Simulation summary

Crystal  Case  Method  Remark  Result
B in place of Ga or In at the interface of In0.25Ga0.75N on GaN(0001)  2.85×10¹⁴ per cm²  DFT-r2SCAN  -  dopant energy at the interface relative to that in bulk GaN -0.66 eV; dopant energy at the interface relative to that in bulk In₀.₂₅Ga₀.₇₅N -0.07 eV; energy change on moving the impurity from the interior of GaN to the interior of In₀.₂₅Ga₀.₇₅N -0.59 eV; band offset shift (In₀.₂₅Ga₀.₇₅N − GaN) -0.15 eV
C substituting for Ge at the PdGe(001)/Ge(111) interface  1.2×10¹⁴ per cm²  DFT-HSE06  another sort of site lies lower; an idealized interface; the same calculation in r2SCAN failed its lab check  energy change on moving the impurity from bulk germanium to the interface -0.54 eV; dopant energy at the interface relative to that in bulk PdGe -2.49 eV; solute partitioning energy from germanium into PdGe 1.95 eV